We ran DFT-r2SCAN on PdAuAl [Cmcm] and found that its permittivity at 633 nm (ε1) is -13 and its permittivity at 633 nm (ε2) is 6.6.
When Ba<sub>3</sub>Ta<sub>2</sub>S<sub>7</sub> [Cmmm] is calculated with r2SCAN+rVV10, the permittivity at 633 nm (ε1) is 6.3 and the permittivity at 633 nm (ε2) is 2.4.
We ran DFT-r2SCAN on La<sub>2</sub>Au<sub>3</sub>Sb [Fmmm] and found that its permittivity at 633 nm (ε1) is 2.7 and its permittivity at 633 nm (ε2) is 17.
We ran DFT-r2SCAN on ZrTi<sub>2</sub>C<sub>2</sub> [R-3m] and found that its permittivity at 633 nm (ε1) is 5.2 and its permittivity at 633 nm (ε2) is 15.
We ran DFT-r2SCAN on Pd<sub>8</sub>PtIn<sub>2</sub> [C2/m] and found that its permittivity at 633 nm (ε1) is -9.6 and its permittivity at 633 nm (ε2) is 18.
We ran DFT-r2SCAN on Mg<sub>2</sub>Rh<sub>6</sub>N [Fm-3m] and found that its permittivity at 633 nm (ε1) is -14 and its permittivity at 633 nm (ε2) is 13.
We ran DFT-r2SCAN on Pd<sub>4</sub>AgSb [C2/m] and found that its permittivity at 633 nm (ε1) is -8.0 and its permittivity at 633 nm (ε2) is 16.
We ran DFT-r2SCAN on ScHfAs<sub>2</sub> [R-3m] and found that its permittivity at 633 nm (ε1) is 6.5 and its permittivity at 633 nm (ε2) is 8.7.